Hg2TeBr3 in P21/c was studied in r2SCAN+rVV10, where its gap slope with pressure equals -50.3 meV/GPa, its theoretical gap slope with log volume equals 1.01 eV, its theoretical least direct gap slope with log volume equals 0.17 eV and its hydrostatic bulk modulus equals 20.1 GPa.
Within r²SCAN, rhombohedral CsSr2AtO6 in R3 is found to have an energy above hull of 53 meV/atom, a density of 5.40 g/cm³ and a formation energy with spin-orbit coupling of -1.622 eV/atom.
Within r²SCAN, TiCuAl in P-62m is found to have a states at the Fermi level per eV per atom of its element (Ti 3d) of 1.50, a states at the Fermi level per eV per atom of its element (Cu 3d) of 0.18 and a states at the Fermi level per eV per atom of its element (Al 3p) of 0.18.
Y_Cd in rhombohedral CdInPS in R3m was studied in r2SCAN+rVV10 with HSE06 band edges, where its transition level above valence band (+1/0) equals 1.56 eV and its transition level below conduction band (+1/0) equals 0.01 eV.
orthorhombic K2TiTeSe2 in Cmcm was studied in r2SCAN+rVV10, where its field gradient Vzz (K) equals 1.42 ×10²¹ V/m², its field gradient's asymmetry (K) equals 0.81, its quadrupole coupling size (K) equals 2.06 MHz, its highest NQR line (K) equals 1.14 MHz, its field gradient Vzz (Ti) equals 2.34 ×10²¹ V/m² and its field gradient's asymmetry (Ti) equals 0.72.
W_Nb in orthorhombic Nb2Pd3Se8 in Pbam was studied in r2SCAN with HSE06 band edges (remark: further charges may be stable), where its unpaired electrons (charge +1) equals 0.00 and its unpaired electrons (charge 0) equals 1.
Within r²SCAN, trigonal Sr2IrIn6 in P-3m1 is found to have a bulk modulus of 51 GPa.
cubic barium metaplumbate in Pm-3m was studied in r²SCAN, where its electrons per atom (filled shells, Ba 5p) equals 5.9, its band centre from the Fermi level (filled shells, Ba 5p) equals -10.77 eV, its electrons per atom (filled shells, Pb 6s) equals 0.9, its band centre from the Fermi level (filled shells, Pb 6s) equals -6.95 eV, its electrons per atom (filled shells, Pb 6p) equals 0.9 and its band centre from the Fermi level (filled shells, Pb 6p) equals -3.28 eV.